* C17H13CuN3O6 [C2]: r²SCAN+rVV10 energy of exfoliation 18.1 meV/Å^2, exfoliation energy 38 meV atom⁻¹, exfoliation energy without layer relaxation 23.3 meV/Å^2, ionisation energy of the monolayer 4.79 eV
* C<sub>22</sub>H<sub>28</sub>MnN<sub>4</sub>O<sub>6</sub> [P-1]: r²SCAN+rVV10 energy of exfoliation 18.2 meV/Å^2, exfoliation energy 32 meV atom⁻¹, ionisation energy of the monolayer 3.59 eV, electron affinity of an isolated layer 1.85 eV, net moment μ<sub>net</sub> of the free-standing layer 5 μB per formula unit
* BaSe<sub>2</sub> (barium diselenide) [I4<sub>1</sub>/amd]: r²SCAN+rVV10 energy of exfoliation 20.5 meV/Å^2, exfoliation energy 133 meV atom⁻¹, exfoliation energy E<sub>exf</sub> referenced to a more stable stacking sequence 21.6 meV/Å^2, ionisation energy of the monolayer 4.80 eV
* C7H8KNO3 [P21/c]: r²SCAN+rVV10 energy of exfoliation 13.5 meV/Å^2, exfoliation energy 9 meV atom⁻¹, ionisation energy of the monolayer 4.97 eV, electron affinity of an isolated layer 1.41 eV, monolayer thickness between outermost atomic centers 14.83 angstrom